Zn2Hg4Se5Te (space group P3m1, #156) by SOGGA → lowest optical phonon at the zone centre (negative if imaginary) 16.25 cm⁻¹
ZrNbTiN3 (space group P-3m1, #164) by PBEsol → lowest optical phonon at the zone centre (negative if imaginary) 82.67 cm⁻¹
Hg2Zn2S3Se (space group P3m1) by PBEsol → lowest optical phonon at the zone centre (negative if imaginary) 16.89 cm⁻¹
Mg3N2 (space group P63/mmc), -0.75% biaxial strain in the (0001) plane by PBEsol → lowest optical phonon at the zone centre (negative if imaginary) 136.3 cm⁻¹
HfSc3Ta4Ga4 (space group I4mm, #107), uniaxially strained by -1.5% along [100] by r²SCAN → lowest optical phonon at the zone centre (negative if imaginary) 55.69 cm⁻¹
MgGeAs2 (space group I-42d), at 1.5 GPa by Hartree-Fock → lowest optical phonon at the zone centre (negative if imaginary) 103.2 cm⁻¹
AcHgO6I (space group P312, #149), biaxial ε∥ = -1.5%, (0001) plane by r2SCAN+D3(BJ) → lowest optical phonon at the zone centre (negative if imaginary) -51.36 cm⁻¹, mean electronic relative permittivity 3.797, long-wavelength refractive index (mean over directions) 1.949, birefringence (extraordinary less ordinary index) -0.120
cubic CsCaBr3, uniaxially strained by +1% along [001] by PBEsol → lowest optical phonon at the zone centre (negative if imaginary) 28.13 cm⁻¹
HfZr2S2Se4 (space group P3m1, #156), biaxial ε∥ = -0.75%, (0001) plane by rVV10 → lowest optical phonon at the zone centre (negative if imaginary) 20.40 cm⁻¹
LiLa2AuO2S2 (space group P-4m2, #115) by PBEsol → lowest optical phonon at the zone centre (negative if imaginary) 31.90 cm⁻¹, mean electronic relative permittivity 7.206, long-wavelength refractive index (mean over directions) 2.684
Sc2IrCu (space group Fm-3m), +0.8% biaxial strain in the (110) plane by HSE06 → lowest optical phonon at the zone centre (negative if imaginary) 101.0 cm⁻¹
Ti2Bi (space group I4/mmm), +2% biaxial strain in the (100) plane by PBEsol → lowest optical phonon at the zone centre (negative if imaginary) 61.59 cm⁻¹
NbW4Mo (space group C2/m, #12), at 2 GPa by PET-OMAD-S (machine-learned potential) → lowest optical phonon at the zone centre (negative if imaginary) 146.1 cm⁻¹
B5N4As (space group Imm2, #44) by r²SCAN → lowest optical phonon at the zone centre (negative if imaginary) 224.9 cm⁻¹
ZrAuGa2 (space group P4/mmm) by PET-OMat-S (machine-learned potential) → lowest optical phonon at the zone centre (negative if imaginary) 67.55 cm⁻¹
InBi (space group P4/nmm, #129), biaxial ε∥ = +1.6%, (001) plane by rev-vdW-DF2 → lowest optical phonon at the zone centre (negative if imaginary) 39.28 cm⁻¹